crystal; symmetry; method; result
NdGeSi; Imma; r²SCAN; "plasma frequency 5.09 eV; r.m.s. Fermi speed 7.93 ×10⁵ m/s; electrical resistivity times electron MFP 15.8 ×10⁻¹⁶ Ω m²; lowest free-carrier plasma energy 4.01 eV; largest principal plasma frequency 6.18 eV; resistivity × MFP along the best axis 11.8 ×10⁻¹⁶ Ω m²"
NiRuZnGe; F4̄3m; r²SCAN; "plasma frequency 5.23 eV; r.m.s. Fermi speed 5.42 ×10⁵ m/s; electrical resistivity times electron MFP 11.5 ×10⁻¹⁶ Ω m²"
Mg₄Pd₂In₅; P2/m; r²SCAN; "plasma frequency 5.90 eV; r.m.s. Fermi speed 9.10 ×10⁵ m/s; electrical resistivity times electron MFP 13.8 ×10⁻¹⁶ Ω m²; lowest free-carrier plasma energy 4.96 eV; largest principal plasma frequency 6.67 eV; resistivity × MFP along the best axis 11.2 ×10⁻¹⁶ Ω m²"
Sc₁₃Zr₃; Amm2; r²SCAN; "plasma frequency 1.81 eV; r.m.s. Fermi speed 1.98 ×10⁵ m/s; electrical resistivity times electron MFP 32.4 ×10⁻¹⁶ Ω m²; lowest free-carrier plasma energy 1.56 eV; largest principal plasma frequency 2.07 eV; resistivity × MFP along the best axis 25.0 ×10⁻¹⁶ Ω m²"
ThCr2Si2-type LaCo₂Si₂; I4/mmm; r²SCAN; "plasma frequency 3.50 eV; r.m.s. Fermi speed 3.59 ×10⁵ m/s; electrical resistivity times electron MFP 15.7 ×10⁻¹⁶ Ω m²; lowest free-carrier plasma energy 3.20 eV; largest principal plasma frequency 4.04 eV; resistivity × MFP along the best axis 12.3 ×10⁻¹⁶ Ω m²"
Ni₂RhAu; P4/mmm; r²SCAN; "plasma frequency 5.96 eV; r.m.s. Fermi speed 4.83 ×10⁵ m/s; electrical resistivity times electron MFP 7.88 ×10⁻¹⁶ Ω m²; lowest free-carrier plasma energy 5.59 eV; largest principal plasma frequency 6.14 eV; resistivity × MFP along the best axis 6.98 ×10⁻¹⁶ Ω m²"
V₄Ga₃Al₂; C2/m; r²SCAN; "plasma frequency 2.20 eV; r.m.s. Fermi speed 3.01 ×10⁵ m/s; electrical resistivity times electron MFP 32.7 ×10⁻¹⁶ Ω m²; lowest free-carrier plasma energy 1.17 eV; largest principal plasma frequency 2.96 eV; resistivity × MFP along the best axis 19.2 ×10⁻¹⁶ Ω m²"
WSi; P2₁3; r²SCAN; "plasma frequency 4.11 eV; r.m.s. Fermi speed 4.26 ×10⁵ m/s; electrical resistivity times electron MFP 12.6 ×10⁻¹⁶ Ω m²"
Sr₂LaCu₄O₈; Cmmm; r²SCAN; "plasma frequency 2.22 eV; r.m.s. Fermi speed 4.05 ×10⁵ m/s; electrical resistivity times electron MFP 43.4 ×10⁻¹⁶ Ω m²; lowest free-carrier plasma energy 0.60 eV; largest principal plasma frequency 3.72 eV; resistivity × MFP along the best axis 15.9 ×10⁻¹⁶ Ω m²"
YAgSb2; P4/nmm; r²SCAN; "plasma frequency 4.48 eV; r.m.s. Fermi speed 8.18 ×10⁵ m/s; electrical resistivity times electron MFP 23.5 ×10⁻¹⁶ Ω m²; lowest free-carrier plasma energy 1.94 eV; largest principal plasma frequency 5.31 eV; resistivity × MFP along the best axis 17.5 ×10⁻¹⁶ Ω m²"
Mg2PdZn; Cmcm; r²SCAN; "plasma frequency 5.97 eV; r.m.s. Fermi speed 8.20 ×10⁵ m/s; electrical resistivity times electron MFP 12.0 ×10⁻¹⁶ Ω m²; lowest free-carrier plasma energy 5.66 eV; largest principal plasma frequency 6.17 eV; resistivity × MFP along the best axis 11.2 ×10⁻¹⁶ Ω m²"
ZrPtAu; Cmcm; r²SCAN; "plasma frequency 4.55 eV; r.m.s. Fermi speed 6.63 ×10⁵ m/s; electrical resistivity times electron MFP 16.4 ×10⁻¹⁶ Ω m²; lowest free-carrier plasma energy 4.33 eV; largest principal plasma frequency 4.75 eV; resistivity × MFP along the best axis 15.3 ×10⁻¹⁶ Ω m²"